Ba3MnO4 (space group R-3c) by rigid-ion Morse (force field) (remark: doubtful: it relaxed to a cell whose proportions differ from the given one's by over 8%) => lowest optical phonon at the zone centre (negative if imaginary) -25.02 cm⁻¹
Mg2Pt4Si3 (space group Cmce) by r2SCAN => energy of formation -0.8 eV/atom
Ga(010) on top of quartz-type SiO2(0001) by r2SCAN+rVV10 (remark: this method failed a lab check: a work of adhesion's change between two substrates) => work of separation 0.23 J/m², work of adhesion (at most twice the metal's surface energy) 0.23 J/m², contact angle 146 degrees; vs lab value: Ga on SiO2: work of adhesion 0.261 J/m² (303 K, liquid metal, in ultrahigh vacuum, sessile drop)
Cs2V3MoF12 (space group R-3m) by r2SCAN+U => plasma frequency 0.33 eV, rms Fermi velocity 1.05 ×10⁵ m/s, resistivity times mean free path 481 ×10⁻¹⁶ Ω m², lowest plasma frequency 0.01 eV, highest plasma frequency 0.40 eV, resistivity times mean free path along best axis 321 ×10⁻¹⁶ Ω m²
Ru3Ni3Ge2Si (space group P-62m) by SG4 => density of states within about 0.2 eV of the Fermi level 0.913 states/eV per atom
tetragonal EuVO4 (space group I4_1/amd) by B3LYP => net moment 1.0 μB/atom
antifluorite Li2Te, -0.5% biaxial strain parallel to (001) by HSE06 => lowest optical phonon at the zone centre (negative if imaginary) 255.1 cm⁻¹
HfSn (space group P2_13) by r2SCAN => permittivity at 633 nm (ε1) 2.0, permittivity at 633 nm (ε2) 15